Crystal & Space group & System & Method & Result \\
\hline
tetragonal As2 Cu1 Tm1 (100) surface & #129 & terminated by As2 Cu1 Tm1 over As2 Cu1 Tm1 & r2SCAN & outer atoms move out from slab middle (Tm) -0.27 Å; outer atoms move out from slab middle (Cu) -0.34 Å \\
NbPd2 & Immm & (011) surface, ending in Pd over Nb & r2SCAN & outer atoms move out from slab middle (Pd) -0.04 Å \\